Computed values

| compound | symmetry | method | HSE06 refractive index | HSE06 birefringence |
|---|---|---|---|---|
| PbVO₃ | P2₁/m | HSE06, on the structure from r2SCAN+U, of the electrons alone, at long wavelengths | 2.206 | 0.118 |